First-principles data

r²SCAN gives rubidium hafnium fluoride (RbHfF5) in No. 64 a mean on site force constant (Rb) of 30 N/m, a mean on site force constant (Hf) of 472 N/m and a mean on site force constant (F) of 132 N/m. r²SCAN predicts that V3Fe intermetallic in No. 223 has a mean on site force constant (V) of 166 N/m and a mean on site force constant (Fe) of 174 N/m. r²SCAN predicts that WAl4 intermetallic in No. 8 has a mean on site force constant (W) of 276 N/m and a mean on site force constant (Al) of 130 N/m. r2SCAN+rVV10 gives LuSBr in Pmmn a mean on site force constant (Lu) of 148 N/m, a mean on site force constant (S) of 127 N/m and a mean on site force constant (Br) of 68 N/m. r2SCAN+U predicts that barium chromium tin oxide (Ba3CrSn2O9) in No. 12 has a mean on site force constant (Ba) of 126 N/m, a mean on site force constant (Cr) of 296 N/m, a mean on site force constant (Sn) of 394 N/m and a mean on site force constant (O) of 161 N/m. r2SCAN+U gives Fe2BP3O12 in No. 176 a mean on site force constant (Fe) of 268 N/m, a mean on site force constant (B) of 675 N/m, a mean on site force constant (P) of 1002 N/m and a mean on site force constant (O) of 387 N/m. r²SCAN gives FeAsS in P21/c a mean on site force constant (Fe) of 308 N/m, a mean on site force constant (As) of 197 N/m and a mean on site force constant (S) of 247 N/m. r²SCAN predicts that Gd2Zn(SO4)2(TeO3)2 in P-1 has a mean on site force constant (Gd) of 203 N/m, a mean on site force constant (Zn) of 148 N/m, a mean on site force constant (Te) of 487 N/m, a mean on site force constant (S) of 1227 N/m and a mean on site force constant (O) of 298 N/m. r²SCAN predicts that cobalt germanide (CoGe) in No. 62 has a mean on site force constant (Co) of 180 N/m and a mean on site force constant (Ge) of 182 N/m. r2SCAN+rVV10 predicts that C14H14CoN2O8 in No. 2 has a mean on site force constant (N) of 804 N/m, a mean on site force constant (H) of 234 N/m, a mean on site force constant (Co) of 193 N/m, a mean on site force constant (C) of 808 N/m and a mean on site force constant (O) of 411 N/m. r²SCAN gives Zr2Pd2InBi intermetallic in No. 122 a mean on site force constant (Zr) of 144 N/m, a mean on site force constant (Pd) of 144 N/m, a mean on site force constant (In) of 131 N/m and a mean on site force constant (Bi) of 150 N/m. r²SCAN predicts that SrAl2Ge2O8 in No. 147 has a mean on site force constant (Sr) of 93 N/m, a mean on site force constant (Al) of 466 N/m, a mean on site force constant (Ge) of 633 N/m and a mean on site force constant (O) of 299 N/m. r2SCAN+U gives NASICON-type Li3Fe2(PO4)3 a mean on site force constant (Li) of 67 N/m, a mean on site force constant (Fe) of 259 N/m, a mean on site force constant (P) of 1002 N/m and a mean on site force constant (O) of 343 N/m. r²SCAN predicts that BaNi2Al9 intermetallic in No. 191 has a mean on site force constant (Ba) of 56 N/m, a mean on site force constant (Ni) of 175 N/m and a mean on site force constant (Al) of 108 N/m. r2SCAN+U predicts that ZrMoO4 in C2/m has a mean on site force constant (Zr) of 304 N/m, a mean on site force constant (Mo) of 402 N/m and a mean on site force constant (O) of 202 N/m. r²SCAN gives niobium vanadium sulfide (Nb4VS8) in No. 194 a mean on site force constant (Nb) of 297 N/m, a mean on site force constant (V) of 166 N/m and a mean on site force constant (S) of 184 N/m. r2SCAN+rVV10 predicts that lanthanum palladium sulfide (La2PdS3) in No. 15 has a mean on site force constant (La) of 120 N/m, a mean on site force constant (Pd) of 87 N/m and a mean on site force constant (S) of 111 N/m. r²SCAN predicts that CdGaAsS in No. 160 has a mean on site force constant (Cd) of 95 N/m, a mean on site force constant (Ga) of 148 N/m, a mean on site force constant (As) of 168 N/m and a mean on site force constant (S) of 135 N/m. r²SCAN gives La(SeO3)F in No. 2 a mean on site force constant (La) of 201 N/m, a mean on site force constant (Se) of 559 N/m, a mean on site force constant (O) of 216 N/m and a mean on site force constant (F) of 66 N/m. r2SCAN+U gives calcium iron fluoride (CaFeF5) in No. 14 a mean on site force constant (Ca) of 138 N/m, a mean on site force constant (Fe) of 354 N/m and a mean on site force constant (F) of 115 N/m. r2SCAN+U gives strontium iron scandium oxide (Sr2FeScO5) in No. 36 a mean on site force constant (Sr) of 141 N/m, a mean on site force constant (Fe) of 322 N/m, a mean on site force constant (Sc) of 215 N/m and a mean on site force constant (O) of 160 N/m. r2SCAN+U gives Cr3BO6 in No. 62 a mean on site force constant (Cr) of 381 N/m, a mean on site force constant (B) of 445 N/m and a mean on site force constant (O) of 303 N/m. r²SCAN gives Cu3POSe3 in No. 8 a mean on site force constant (Cu) of 63 N/m, a mean on site force constant (P) of 417 N/m, a mean on site force constant (O) of 253 N/m and a mean on site force constant (Se) of 150 N/m. r2SCAN+U predicts that NiSnSbO6 in No. 15 has a mean on site force constant (Ni) of 148 N/m, a mean on site force constant (Sn) of 392 N/m, a mean on site force constant (Sb) of 517 N/m and a mean on site force constant (O) of 215 N/m. r²SCAN gives Y3CuSiS7 in No. 173 a mean on site force constant (Y) of 112 N/m, a mean on site force constant (Cu) of 112 N/m, a mean on site force constant (Si) of 313 N/m and a mean on site force constant (S) of 142 N/m. r²SCAN gives lutetium niobium oxide (LuNbO4) in No. 12 a mean on site force constant (Lu) of 279 N/m, a mean on site force constant (Nb) of 529 N/m and a mean on site force constant (O) of 218 N/m. r²SCAN gives BaWO4-II a mean on site force constant (Ba) of 97 N/m, a mean on site force constant (W) of 801 N/m and a mean on site force constant (O) of 246 N/m. r²SCAN gives lanthanum nickel boride (LaNi4B) in No. 191 a mean on site force constant (La) of 114 N/m, a mean on site force constant (Ni) of 129 N/m and a mean on site force constant (B) of 174 N/m. r2SCAN+U gives SmCrTeO6 in No. 163 a mean on site force constant (Sm) of 170 N/m, a mean on site force constant (Cr) of 397 N/m, a mean on site force constant (Te) of 750 N/m and a mean on site force constant (O) of 235 N/m. r²SCAN gives Cu2ZnSiSe4 in No. 121 a mean on site force constant (Cu) of 69 N/m, a mean on site force constant (Zn) of 87 N/m, a mean on site force constant (Si) of 216 N/m and a mean on site force constant (Se) of 150 N/m. r²SCAN gives Sr2Cu2CoO2S2 in I4/mmm a mean on site force constant (Sr) of 101 N/m, a mean on site force constant (Cu) of 34 N/m, a mean on site force constant (Co) of 193 N/m, a mean on site force constant (O) of 142 N/m and a mean on site force constant (S) of 95 N/m. r²SCAN predicts that LuMoO4Cl in No. 2 has a mean on site force constant (Lu) of 193 N/m, a mean on site force constant (Mo) of 962 N/m, a mean on site force constant (O) of 263 N/m and a mean on site force constant (Cl) of 73 N/m.